Computed values

According to r2SCAN + SOC, conduction-band electrons in CsYbBr3 (Pm-3m) (remark: The undoped crystal's own electrons and holes change the coefficient by 10 μV/K or more up to 10¹⁹ per cm³ at 600 K and up to 10¹⁹ at 900 K, and the second set's often at heavier doping and lower temperature too. Those values hang on the gap, and on giving electrons and holes the same relaxation time. r2SCAN usually makes a gap too narrow. HSE06 gives these bands a gap of 2.36 eV) has a Seebeck coefficient (1e+18 cm⁻³ doping, 300 K) of -346 μV/K, a Seebeck coefficient (1e+19 cm⁻³ doping, 300 K) of -163 μV/K, a Seebeck coefficient (1e+20 cm⁻³ doping, 300 K) of -54 μV/K and a Seebeck coefficient (1e+21 cm⁻³ doping, 300 K) of -45 μV/K. At the r2SCAN + SOC level, holes in SrAg2Si2 (I4/mmm) (remark: The undoped crystal's own electrons and holes change the coefficient by 10 μV/K or more up to 10²⁰ per cm³ at 300 K, up to 10²¹ at 600 K and up to 10²¹ at 900 K, and the second set's often at heavier doping and lower temperature too. Those values hang on the overlap, and on giving electrons and holes the same relaxation time. r2SCAN can close a real gap) shows a Seebeck coefficient (1e+18 cm⁻³ doping, 300 K) of 0 μV/K, a Seebeck coefficient (1e+19 cm⁻³ doping, 300 K) of 0 μV/K, a Seebeck coefficient (1e+20 cm⁻³ doping, 300 K) of 0 μV/K and a Seebeck coefficient (1e+21 cm⁻³ doping, 300 K) of -1 μV/K. According to HSE06 + SOC, electrons in SrAg4Sb2 (R-3m) has a Seebeck coefficient (1e+18 cm⁻³ doping, 300 K) of -15 μV/K, a Seebeck coefficient (1e+19 cm⁻³ doping, 300 K) of -15 μV/K, a Seebeck coefficient (1e+20 cm⁻³ doping, 300 K) of -16 μV/K and a Seebeck coefficient (1e+21 cm⁻³ doping, 300 K) of -18 μV/K. According to r2SCAN + SOC, hole-type charge carriers in Ag2In2SiS6 (Cc) has a Seebeck coefficient (1e+18 cm⁻³ doping, 300 K) of 536 μV/K, a Seebeck coefficient (1e+19 cm⁻³ doping, 300 K) of 341 μV/K, a Seebeck coefficient (1e+20 cm⁻³ doping, 300 K) of 167 μV/K and a Seebeck coefficient (1e+21 cm⁻³ doping, 300 K) of 78 μV/K. According to r2SCAN + SOC, conduction-band electrons in SrZnSi (P63/mmc) (remark: The undoped crystal's own electrons and holes change the coefficient by 10 μV/K or more up to 10²¹ per cm³ at 300 K, up to 10²¹ at 600 K and up to 10²¹ at 900 K, and the second set's often at heavier doping and lower temperature too. Those values hang on the overlap, and on giving electrons and holes the same relaxation time. r2SCAN can close a real gap. HSE06 gives these bands no gap) has a Seebeck coefficient (1e+21 cm⁻³ doping, 300 K) of -13 μV/K. At the HSE06 + SOC level, conduction-band electrons in ordered Cd0.5Zn0.5Se (Pmn21) shows a Seebeck coefficient (1e+18 cm⁻³ doping, 300 K) of -233 μV/K, a Seebeck coefficient (1e+19 cm⁻³ doping, 300 K) of -81 μV/K and a Seebeck coefficient (1e+20 cm⁻³ doping, 300 K) of -22 μV/K. According to HSE06 + SOC, electrons in Cu2GeS3 (Imm2) has a Seebeck coefficient (1e+18 cm⁻³ doping, 300 K) of -451 μV/K, a Seebeck coefficient (1e+19 cm⁻³ doping, 300 K) of -258 μV/K, a Seebeck coefficient (1e+20 cm⁻³ doping, 300 K) of -104 μV/K and a Seebeck coefficient (1e+21 cm⁻³ doping, 300 K) of -31 μV/K. According to r2SCAN + SOC, hole-type charge carriers in BaSrCaWO6 (P-1) (remark: The holes are so heavy that they may hop rather than move in bands, which the calculation assumes) has a Seebeck coefficient (1e+18 cm⁻³ doping, 300 K) of 810 μV/K, a Seebeck coefficient (1e+19 cm⁻³ doping, 300 K) of 612 μV/K, a Seebeck coefficient (1e+20 cm⁻³ doping, 300 K) of 413 μV/K and a Seebeck coefficient (1e+21 cm⁻³ doping, 300 K) of 216 μV/K. According to HSE06 + SOC, hole-type charge carriers in silicon(IV) selenide (P21/c) has a Seebeck coefficient (1e+18 cm⁻³ doping, 300 K) of 717 μV/K, a Seebeck coefficient (1e+19 cm⁻³ doping, 300 K) of 518 μV/K, a Seebeck coefficient (1e+20 cm⁻³ doping, 300 K) of 320 μV/K and a Seebeck coefficient (1e+21 cm⁻³ doping, 300 K) of 123 μV/K. According to HSE06 + SOC, holes in Ba3AsN (C2/m) has a Seebeck coefficient (1e+18 cm⁻³ doping, 300 K) of 359 μV/K, a Seebeck coefficient (1e+19 cm⁻³ doping, 300 K) of 176 μV/K, a Seebeck coefficient (1e+20 cm⁻³ doping, 300 K) of 61 μV/K and a Seebeck coefficient (1e+21 cm⁻³ doping, 300 K) of 53 μV/K. At the r2SCAN + SOC level, hole-type charge carriers in BiInSe3 (R3m) (remark: The undoped crystal's own electrons and holes change the coefficient by 10 μV/K or more up to 10¹⁸ per cm³ at 600 K and up to 10¹⁹ at 900 K, and the second set's often at heavier doping and lower temperature too. Those values hang on the gap, and on giving electrons and holes the same relaxation time. r2SCAN usually makes a gap too narrow. HSE06 gives these bands a gap of 0.64 eV) shows a Seebeck coefficient (1e+18 cm⁻³ doping, 300 K) of 402 μV/K, a Seebeck coefficient (1e+19 cm⁻³ doping, 300 K) of 207 μV/K, a Seebeck coefficient (1e+20 cm⁻³ doping, 300 K) of 77 μV/K and a Seebeck coefficient (1e+21 cm⁻³ doping, 300 K) of 47 μV/K. At the HSE06 + SOC level, hole-type charge carriers in LaAgZnAs2 (P3m1) shows a Seebeck coefficient (1e+18 cm⁻³ doping, 300 K) of 310 μV/K, a Seebeck coefficient (1e+19 cm⁻³ doping, 300 K) of 152 μV/K, a Seebeck coefficient (1e+20 cm⁻³ doping, 300 K) of 70 μV/K and a Seebeck coefficient (1e+21 cm⁻³ doping, 300 K) of 38 μV/K. At the r2SCAN + SOC level, conduction-band electrons in ordered Ge0.5Si0.5O2 (P3121) shows a Seebeck coefficient (1e+18 cm⁻³ doping, 300 K) of -400 μV/K, a Seebeck coefficient (1e+19 cm⁻³ doping, 300 K) of -210 μV/K and a Seebeck coefficient (1e+20 cm⁻³ doping, 300 K) of -67 μV/K. According to HSE06 + SOC, conduction-band electrons in Ba3ZnON2 (P4/mmm) has a Seebeck coefficient (1e+18 cm⁻³ doping, 300 K) of -492 μV/K, a Seebeck coefficient (1e+19 cm⁻³ doping, 300 K) of -298 μV/K, a Seebeck coefficient (1e+20 cm⁻³ doping, 300 K) of -127 μV/K and a Seebeck coefficient (1e+21 cm⁻³ doping, 300 K) of -32 μV/K. According to HSE06 + SOC, hole-type charge carriers in yttrium cyanamide (C2/m) has a Seebeck coefficient (1e+18 cm⁻³ doping, 300 K) of 625 μV/K, a Seebeck coefficient (1e+19 cm⁻³ doping, 300 K) of 427 μV/K, a Seebeck coefficient (1e+20 cm⁻³ doping, 300 K) of 232 μV/K and a Seebeck coefficient (1e+21 cm⁻³ doping, 300 K) of 68 μV/K. At the HSE06 + SOC level, conduction-band electrons in BaGaNbO5 (C2/c) shows a Seebeck coefficient (1e+18 cm⁻³ doping, 300 K) of -558 μV/K, a Seebeck coefficient (1e+19 cm⁻³ doping, 300 K) of -363 μV/K, a Seebeck coefficient (1e+20 cm⁻³ doping, 300 K) of -196 μV/K and a Seebeck coefficient (1e+21 cm⁻³ doping, 300 K) of -79 μV/K. According to HSE06 + SOC, conduction-band electrons in SrSnOTe (Pnma) has a Seebeck coefficient (1e+18 cm⁻³ doping, 300 K) of -582 μV/K, a Seebeck coefficient (1e+19 cm⁻³ doping, 300 K) of -384 μV/K, a Seebeck coefficient (1e+20 cm⁻³ doping, 300 K) of -196 μV/K and a Seebeck coefficient (1e+21 cm⁻³ doping, 300 K) of -61 μV/K. At the HSE06 + SOC level, conduction-band electrons in Zn2Ta2O7 (C2/m) shows a Seebeck coefficient (1e+18 cm⁻³ doping, 300 K) of -540 μV/K, a Seebeck coefficient (1e+19 cm⁻³ doping, 300 K) of -343 μV/K, a Seebeck coefficient (1e+20 cm⁻³ doping, 300 K) of -160 μV/K and a Seebeck coefficient (1e+21 cm⁻³ doping, 300 K) of -45 μV/K. At the HSE06 + SOC level, holes in Ba2Ca2BiSbO (I4mm) shows a Seebeck coefficient (1e+18 cm⁻³ doping, 300 K) of 357 μV/K, a Seebeck coefficient (1e+19 cm⁻³ doping, 300 K) of 176 μV/K and a Seebeck coefficient (1e+20 cm⁻³ doping, 300 K) of 46 μV/K. According to r2SCAN + SOC, holes in H-LaBO3 (P21/m) has a Seebeck coefficient (1e+18 cm⁻³ doping, 300 K) of 575 μV/K, a Seebeck coefficient (1e+19 cm⁻³ doping, 300 K) of 377 μV/K, a Seebeck coefficient (1e+20 cm⁻³ doping, 300 K) of 189 μV/K and a Seebeck coefficient (1e+21 cm⁻³ doping, 300 K) of 58 μV/K. According to r2SCAN + SOC, conduction-band electrons in Cu2MgSnTe4 (I-4) (remark: The undoped crystal's own electrons and holes change the coefficient by 10 μV/K or more up to 10¹⁹ per cm³ at 300 K, up to 10¹⁹ at 600 K and up to 10²⁰ at 900 K, and the second set's often at heavier doping and lower temperature too. Those values hang on the gap, and on giving electrons and holes the same relaxation time. r2SCAN usually makes a gap too narrow. HSE06 gives these bands a gap of 0.54 eV) has a Seebeck coefficient (1e+18 cm⁻³ doping, 300 K) of -137 μV/K, a Seebeck coefficient (1e+19 cm⁻³ doping, 300 K) of -185 μV/K, a Seebeck coefficient (1e+20 cm⁻³ doping, 300 K) of -66 μV/K and a Seebeck coefficient (1e+21 cm⁻³ doping, 300 K) of -33 μV/K. At the r2SCAN + SOC level, hole-type charge carriers in Ba2Bi2O2Se3 (C2/m) (remark: The undoped crystal's own electrons and holes change the coefficient by 10 μV/K or more up to 10¹⁸ per cm³ at 900 K, and the second set's often at heavier doping and lower temperature too. Those values hang on the gap, and on giving electrons and holes the same relaxation time. r2SCAN usually makes a gap too narrow. HSE06 gives these bands a gap of 1.42 eV) shows a Seebeck coefficient (1e+18 cm⁻³ doping, 300 K) of 480 μV/K, a Seebeck coefficient (1e+19 cm⁻³ doping, 300 K) of 290 μV/K, a Seebeck coefficient (1e+20 cm⁻³ doping, 300 K) of 138 μV/K and a Seebeck coefficient (1e+21 cm⁻³ doping, 300 K) of 45 μV/K. At the HSE06 + SOC level, conduction-band electrons in Mg2HgZnS4 (I-42m) shows a Seebeck coefficient (1e+18 cm⁻³ doping, 300 K) of -305 μV/K, a Seebeck coefficient (1e+19 cm⁻³ doping, 300 K) of -129 μV/K and a Seebeck coefficient (1e+20 cm⁻³ doping, 300 K) of -35 μV/K. At the HSE06 + SOC level, hole-type charge carriers in β-barium dihydroxide shows a Seebeck coefficient (1e+18 cm⁻³ doping, 300 K) of 654 μV/K, a Seebeck coefficient (1e+19 cm⁻³ doping, 300 K) of 456 μV/K and a Seebeck coefficient (1e+20 cm⁻³ doping, 300 K) of 262 μV/K.